Formula; Symmetry; Theory; Result
monoclinic LaTh5N6; C2/m; r2SCAN meta-GGA; D(E_F) with spin-orbit interaction 0.42 per eV per atom
trigonal Hf3VP4; P3m1; r2SCAN meta-GGA; "D(E_F) with spin-orbit interaction 0.26 per eV per atom; cohesion energy calculated with SO coupling 5.80 eV atom⁻¹"